| Compound | Space group | Method | Calculated E_g (with SOC) [eV] |
|---|---|---|---|
| NaInGe | F-43m | HSE06 hybrid DFT | 0.00 |
| barium zirconium antimonide BaZrSb2 | R-3m | HSE06 hybrid DFT | 0.00 |